Calculated properties

formula, symmetry, case, functional, remark, result
MgRh2PtB (magnesium rhodium platinum boride), P4/mmm, -, PBEsol, -, E_f -0.46 eV atom⁻¹
Nb-Pd-Au compound NbPd6Au, P4/mmm, "(100) face, 4 Pd termination above NbPd2Au and, on the other side, NbPd2Au termination above 4 Pd", r2SCAN, -, averaged surface energy E_surf 1.87 J/m²; mean tensile surface stress averaged over in-plane directions 2.3 N/m
Mg-Mn-Rh compound MgMnRh2, R-3m, -, PBEsol, -, total magnetic moment per atom 0.00 μ_B/atom
BaHfSe3 (barium hafnium selenide), P6_3cm, -, r²SCANh, -, cell volume per atom 29.0 Å³ per atom
K3Mg2ZnF9 (potassium magnesium zinc fluoride), P-3m1, -, r2SCAN, -, valence-band hole effective mass within the ab plane 7.4 m₀; mh* along c 39 m₀
Ba4In6Bi7, Im-3m, -, r²SCAN+rVV10, -, cell volume per atom 33.4 Å³ per atom
In4As3Sb, R3m, -1% biaxial strain in the (0001) plane, GFN1-xTB (tight binding), without LO-TO splitting, highest optical phonon frequency at Γ 231 cm⁻¹
BaPtZn2Si, I4mm, -, r2SCAN, -, E_f -0.55 eV atom⁻¹
Ti3HfC3N, Amm2, -, SevenNet-l3i5 (machine-learned potential), -, cell volume per atom 10.7 Å³ per atom
Ca-La-Cu compound CaLa2Cu2, P4/mbm, -, r2SCAN, -, E_f -0.08 eV atom⁻¹
PdGeO4, C2/m, As on Ge's site, r²SCAN+rVV10 with HSE06 band edges, further charges may be stable, unpaired electron number in the q = +1 state 0.00; unpaired electron number in the q = 0 state 1
Ba3Pb2(BO3)3Br, C2221, -, r²SCAN shifted to the HSE06 gap + SOC, -, refractive index na at 589 nm 1.99; real part of the refractive index for E ∥ b at 589 nm 1.99; refractive index nc at 589 nm 2.01
Pd3Se4 (palladium selenide), C2/m, -, r2SCAN, -, elastic constant C44 31.8 GPa; elastic constant C55 29.0 GPa; elastic constant C66 15.1 GPa; elastic constant C15 -6.2 GPa; elastic constant C25 3.6 GPa; elastic constant C35 7.0 GPa
La2Rh3PdIn2, P3m1, -, r2SCAN, -, E_f -0.71 eV atom⁻¹
ordered Rb0.5K0.5AsF4, C2, -, DD-RSH-CAM, -, theoretical bandgap energy 9.35 eV
Cs2CaF4, I4/mmm, -, r2SCAN, -, Ca quadrupolar coupling magnitude 0.552 MHz; highest Ca NQR frequency 0.118 MHz
Ni-Ga-Bi compound Ni5GaBi, P4/mmm, -, r2SCAN, -, product of resistivity and electron mean free path along the least favourable axis 20.0 ×10⁻¹⁶ Ω m²
Lu3AuO6 (lutetium gold oxide), P-1, -, SevenNet-l3i5 (machine-learned potential), without LO-TO splitting, highest optical phonon frequency at Γ 616 cm⁻¹
Sc6TeO12, R-3, Sc-on-Te antisite defect (Sc_Te), DD-RSH-CAM, -, transition level ε(2-/3-) measured from the VBM 2.45 eV; transition level ε(2-/3-) measured down from the CBM 4.24 eV
ordered Ta0.6Nb0.4, I4/mmm, -, r2SCAN, -, product of resistivity and electron mean free path along the least favourable axis 5.13 ×10⁻¹⁶ Ω m²
C12H8MnN2Se3Sn, P-1, -, r²SCAN+rVV10, -, shear modulus of elasticity 5.1 GPa; modulus of elasticity 13.4 GPa; Poisson's ratio σ 0.31; crystallographic density Dx 2.58 g/cm3; bulk modulus B 11.3 GPa; elastic anisotropy (universal index) 3.7
Ti-Ni-Cu-Al compound Ti2Ni3CuAl2, P3m1, -, r2SCAN, -, bulk modulus B 163 GPa
Zr-Ni-Ga compound Zr6Ni16Ga7, Fm-3m, -, r2SCAN, -, shortest Ni–Ga bond length 2.37 Å; shortest Zr–Ni bond length 2.80 Å
La-Zn-In compound La3ZnIn2, P4/mmm, -, r2SCAN, -, 5s orbital population per In atom (occupied states) 1.2; occupied In 5s band center relative to the Fermi level -5.24 eV; 5p orbital population per In atom (occupied states) 2.0; occupied In 5p band center relative to the Fermi level -1.34 eV
Gd-In compound GdIn3, Pm-3m, -, r²SCAN+D3, in its own antiferromagnetic order, total magnetic moment per atom 0.00 μ_B/atom
ordered MgMo0.75W0.25N2, Imm2, -, r2SCAN, -, lattice constant a 2.912 Å; lattice parameter b 21.06 Å; c 5.044 Å; crystallographic density Dx 7.312 g/cm3; mean nearest-neighbour (NN) spacing 2.125 Å; shortest N–neighbor distance in the first coordination shell 2.109 Å
C5H8N2O2, Pnma, -, r²SCAN+rVV10, -, E_hull 191 meV per atom; cohesive energy 4.59 eV atom⁻¹; crystallographic density Dx 1.46 g/cm3
FeRh3, P63/mmc, -, r2SCAN, -, mean atoms-in-molecules (AIM) basin volume for Fe 9.9 Å³; mean atoms-in-molecules (AIM) basin volume for Rh 14.7 Å³
Sr-Ni-Ga compound Sr2Ni9Ga, Cmmm, -, r2SCAN, -, shear modulus of elasticity 57.1 GPa; modulus of elasticity 148 GPa; Poisson's ratio σ 0.30; crystallographic density Dx 7.43 g/cm3; bulk modulus B 122 GPa; elastic anisotropy (universal index) 0.21
Li14P2O3N6, P-3, -, r2SCAN, -, vib. free energy (50 K) 89 meV per atom; vib. free energy (100 K) 89 meV per atom; vib. free energy (200 K) 85 meV per atom; vib. free energy (298 K) 76 meV per atom; vib. free energy (600 K) 16 meV per atom; vib. free energy (1000 K) -115 meV per atom
K3AlO3 (potassium aluminum oxide), C2/m, -, HSE06, -, theoretical smallest valence-to-conduction band separation at the same k-point 4.62 eV; theoretical Eg (with SOC) 4.60 eV
Sr-Sn compound Sr2Sn, Pnma, -, r2SCAN, no self-trapped carrier was found, stabilisation energy of the self-trapped hole relative to the delocalised hole 0.00 eV